Computed values

When Ti6C3N2 (C2/m) is calculated with r²SCAN, the pressure shift rate of the highest-frequency vibrational mode is 2.4 cm-1/GPa, the Grüneisen parameter γi of the highest-wavenumber mode is 0.74, the min. Grüneisen γ (modes ≥ 50 cm-1) is 0.74 and the K0 is 227 GPa.

We ran r²SCAN+D3(BJ)-ATM on a neutral Pt-on-As antisite (Pt_As) in Pt5GaAs (P4/mmm) (28-atom simulation cell) and found that its density of states N(E) averaged over approximately EF ± 0.4 eV is 0.478 states/eV per atom.

When a Cd3SiO5(101) slab (P4/nmm) (terminated by half a plane of Cd, with 2 O beneath) is calculated with r²SCAN, the surface energy is 0.93 J m⁻².

When rocksaline MgMoN2 is calculated with r²SCAN + spin-orbit coupling (remark: The undoped crystal's own electrons and holes change the coefficient by 10 μV/K or more up to 10¹⁸ per cm³ at 900 K, and the second set's often at heavier doping and lower temperature too. Those values hang on the gap, and on giving electrons and holes the same relaxation time. r2SCAN usually makes a gap too narrow. HSE06 gives these bands a gap of 1.24 eV), the undoped c-axis Seebeck coefficient at 600 K is 803 μV K⁻¹ and the undoped c-axis Seebeck coefficient at 900 K is 514 μV K⁻¹.

When Au5Pt (P4/mmm) is calculated with MN12-L, the density of states N(E) averaged over approximately EF ± 0.2 eV is 0.337 states/eV per atom.

When Sr2Bi2CuO6 (Cccm) is calculated with r²SCAN+rVV10, the electronic density of states N(EF) with SO coupling is 0.13 per eV per atom.

When Tl(0001)/TiAl-ended antiperovskite-structured Ti3AlN(111) is calculated with r²SCAN+rVV10, the interface separation energy is 2.01 J m⁻², the min(W_sep, 2γ_metal) is 0.94 J m⁻², the Young contact angle θY is 0 ° and the equilibrium interfacial distance d0 is 2.42 Å.

We ran r²SCAN+rVV10 on LaSbTe (Pnma) and found that its E_form is -1.50 eV per atom.

When CuClF (Pmmn) is calculated with r²SCAN+rVV10, the energy above the convex hull is 54 meV per atom, the cohesive energy per atom is 3.39 eV per atom and the theoretical density is 3.76 g/cm^3.

We ran r²SCAN+U+rVV10 shifted to the HSE06 gap on Tl2MnPdBr6 (C2/m) and found that its n(589 nm) at 23° from the a axis is 2.35, its index of refraction at 589 nm for light polarized 29° from the c-axis is 2.75 and its refractive index along the b axis at 589 nm is 3.00.

We ran r²SCAN+U shifted to the HSE06 gap on Na3NiSc2O6 (C2/m) and found that its calculated absorption edge offset above Eg is 0.04 eV, its direct absorption onset at α = 10 μm⁻¹ is 2.84 eV, its α_dir(589 nm) is 0.00 per μm and its maximum theoretical PV efficiency for a 0.5-micrometer-thick absorber (direct absorption only) is 8.8 %.

When ordered LiCNSe0.5S0.5 (P1) (P1 ordering, 56% unlike pairs) is calculated with r²SCAN, the calculated electronic band gap is 4.51 eV.

When Cs2H2SSe (Pm) is calculated with r²SCAN, the average Cs-site bond length (10 nearest neighbors) is 3.613 Å.

We ran r²SCAN on Pb2PaVO6 (P21/c) and found that its energy separation to the next valence band of the same spin is 0.00 eV.

We ran r²SCAN on Ba3Pd2In9 (Immm) and found that its reflectivity for light of wavelength 450 nm is 55 %, its reflectivity for light of wavelength 550 nm is 57 %, its reflectivity for light of wavelength 633 nm is 57 % and its reflectivity for light of wavelength 650 nm is 58 %.

When AlGa2SbO7 (Cm) is calculated with PBEsol, the lowest zone-centre optic mode frequency (negative when imaginary) is 14.24 cm^-1, the mean high-frequency relative permittivity is 4.093 and the n_avg (long-wavelength limit, mean over directions) is 2.023.

When Cs2K5O2Br3 (I4/mmm) is calculated with r²SCAN+rVV10, the theoretical density is 3.23 g/cm^3.

We ran LDA on Li3TaNb2Co3Al3 (P1) (remark: doubtful: it includes the strain energy of another functional's geometry) and found that its energy measured from that of the Imm2 ordering with an unlike-pair fraction of 100% is 171.8 meV per atom.

When a neutral Tl-on-Cs antisite (Tl_Cs) in Cs2TlMnCl6 (Fm-3m) (40-atom cell, chemical potentials of the pure elements) is calculated with r²SCAN, the E_f is 2.62 eV.

When La3Ir2 (R-3) is calculated with r²SCAN, the C15 is 4.3 GPa.

When RbCr(SO4)2 (P-3) (at 600 K) is calculated with r²SCAN+U, the median vg (heat carriers, lowest-κ direction) is 1.8 km/s.

We ran r²SCAN on B2 TbZn and found that its DOS at the Fermi level is 0.98 per eV per atom.

We ran r²SCAN on Sr3CdTa2O9 (C2) and found that its zz component of the Cd electric-field-gradient tensor in its principal axis system is -5.45 ×10²¹ V/m², its Cd quadrupolar asymmetry parameter ηQ is 0.34, its zz component of the Ta electric-field-gradient tensor in its principal axis system is 5.79 ×10²¹ V/m², its Ta quadrupolar asymmetry parameter ηQ is 0.11, its Ta quadrupolar coupling constant CQ (absolute value) is 444 MHz and its highest Ta NQR frequency is 94.9 MHz.

We ran r²SCAN with HSE06 band edges on a substitutional Fe impurity at the Ti site (Fe_Ti) in Ba4Ti3O10 (Fmm2) (direct coordinates 0 0.14 0.49, Wyckoff symbol 8c) and found that its ε(+1/0) − Ev is 1.32 eV, its Ec − ε(+1/0) is 2.52 eV, its ε(0/-1) − Ev is 1.52 eV, its Ec − ε(0/-1) is 2.32 eV and its ε(-1/-2) − Ev is 3.08 eV.